Q: What does r2SCAN+rVV10 give for Dy2LaCs3Se6 [C2/m, No. 12]?
A: The V/N is 33.1 Å³/atom.

Q: What does r²SCAN give for Fe2MgB4 [Immm, No. 71]?
A: The mean net atomic charge of Mg from Bader analysis is 1.68 e, the mean net atomic charge of Fe from Bader analysis is 0.52 e and the mean net atomic charge of B from Bader analysis is -0.68 e.

Task: estimate the GGA-PBEsol result for the (010) surface of UMoC2 [Pnma] (7.9 Å film).
Answer: electronic DOS in a window of about ±0.2 eV centered on the Fermi energy 1.434 states/eV per atom

Q: What does HSE give for Zn3CoMg2 [R-3m, No. 166] (shear strain of +1.2% between the [11-20] and [1-100] directions)?
A: The calculated Eg is 0.00 eV.

Task: estimate the r2SCAN+rVV10 result for CrGeS3 [R-3, No. 148].
Answer: m*_DOS (electrons) 8.1 mₑ, conduction band effective density of states Nc at room temperature 5.8e+20 per cm³, energy difference from the first conduction band to the next with the same spin 0.08 eV, mh 7.5 mₑ, hole density-of-states effective mass 19 mₑ and 300 K effective density of valence-band states NV 2.1e+21 per cm³

Task: estimate the GGA-PBEsol result for LaCu2InO4 [P-3m1] (+1.5% biaxial strain in the (0001) plane).
Answer: lowest optical phonon frequency at Γ (imaginary shown as negative) 28.78 1/cm

Task: estimate the HSE result for C8H12CuN6O4 [P-1, No. 2].
Answer: max abs(m) in Cu atomic spheres 0.71 μ_B

Q: What does r2SCAN+rVV10 give for Ga2HgRbI8 [P-3, No. 147]?
A: The nearest-neighbour bond length d(Ga–I) is 2.55 angstrom, the nearest-neighbour bond length d(Hg–I) is 3.22 angstrom and the nearest-neighbour bond length d(Rb–I) is 4.20 angstrom.

Task: estimate the r²SCAN result for Ir7Zr3Si4 [C2/m, No. 12] (remark: metallic, and in good metals electrons carry most of the heat).
Answer: Pugh's ratio B/G 2.08, longitudinal elastic wave velocity (vl) 5.53 km s⁻¹, shear sound velocity 2.99 km s⁻¹, vm 3.34 km s⁻¹, θ_Debye 400 K and minimum phonon thermal conductivity 1.0 W/(m·K)

Task: estimate the r²SCAN result for La4RuIr2 [C2/m].
Answer: ρλ along the worst axis 33.7 ×10⁻¹⁶ Ω m²

Task: estimate the AM05 result for Sn3Se2I2 [C2/m] (remark: doubtful: it includes the strain energy of another functional's geometry).
Answer: formation energy from the elements -0.48 eV atom⁻¹

Task: estimate the r2SCAN+rVV10 with HSE06 band edges result for the H_i defect in CdI2-type hafnium(IV) selenide.
Answer: (+1/−1) CTL above the VBM 0.76 eV and (+1/−1) CTL below the CBM 0.39 eV

Q: What does r²SCAN give for langasite-type SnGa5La3O14 (remark: signs depend on the cell's orientation)?
A: The second-order non-linear optical coefficient d11 is -2.30 pm/V.

Q: What does r²SCAN give for GaAuSr [Imm2, No. 44]?
A: The volume-normalized absorption cross section of a small nanosphere in water (400–700 nm) is 21 μm²/μm³ and the volume-normalized absorption cross section of a small nanosphere in water (700–1350 nm) is 5.0 μm²/μm³.

Task: estimate the GGA-PBEsol result for CaCs2Cl2I2 [I4/mmm, No. 139] (uniaxial [100] strain of +3%).
Answer: lowest optical phonon frequency at Γ (imaginary shown as negative) 28.24 1/cm, orientationally averaged electronic relative permittivity εr,∞ 3.085 and directionally averaged long-wavelength refractive index 1.756

Task: estimate the r2SCAN+rVV10 shifted to the HSE06 gap result for SnSc2Te4 [C2/m, No. 12].
Answer: refractive index n (λ → ∞) 3.56, high-frequency dielectric constant ε∞ 12.7, refractive index at 589 nm 4.64, Δn (long-wavelength limit) 0.201, birefringence at 589 nm 0.927 and photon energy at which the direct absorption coefficient reaches 1 μm⁻¹ 1.06 eV

Task: estimate the r²SCAN result for CaV3Sb4 [Fmmm].
Answer: mean net atomic charge of Ca from Bader analysis 1.39 e, mean net atomic charge of V from Bader analysis 0.75 e and mean net atomic charge of Sb from Bader analysis -0.91 e

Q: What does r²SCAN give for Al3AuSc3Si2 [P-62m, No. 189]?
A: The ε2 at 3 eV excluding the intraband (Drude) term is 14 and the ε2 at 5 eV excluding the intraband (Drude) term is 8.9.

Q: What does PET-MAD-S 1.6 (machine-learned potential) give for NbSiP [P4/nmm, No. 129]?
A: The lowest optical phonon frequency at Γ (imaginary shown as negative) is 132.0 1/cm.

Task: estimate the r2SCAN+rVV10 result for RbIBr4 [C2/c, No. 15].
Answer: distance to the convex hull 0.0 meV per atom, crystal binding energy relative to isolated atoms 2.11 eV atom⁻¹, D_calc 4.16 g/cm³ and energy of formation including the spin-orbit interaction -0.742 eV atom⁻¹

Task: estimate the HSE03 result for a (11-20) slab of Zn3BeS2Se2 [R3m, No. 160] (slab thickness = 3.8 Å).
Answer: calculated minimum vertical band gap 3.833 eV

Task: estimate the r²SCAN result for Al4Ir2NiCa [R-3m, No. 166].
Answer: Ca 3d contribution to N(EF) in states per eV per Ca atom 0.34, Ni 3d contribution to N(EF) in states per eV per Ni atom 0.42, Ir 5d contribution to N(EF) in states per eV per Ir atom 0.37 and Al 3p contribution to N(EF) in states per eV per Al atom 0.24

Q: What does HSE06 + spin-orbit coupling give for AgYBaTeSe2 [Cmcm, No. 63]?
A: The undoped electrical conductivity over relaxation time along the a axis at 900 K is 0.00074 ×10¹⁸ per Ω m s, the conductivity-to-relaxation-time ratio (undoped, b direction, 900 K) is 0.00012 ×10¹⁸ per Ω m s and the intrinsic electrical conductivity in the c direction divided by the relaxation time at 900 K is 0.00037 ×10¹⁸ per Ω m s.

Q: What does r²SCAN give for NaSeO2Cl [P21/m]?
A: The average electron effective mass is 0.56 mₑ.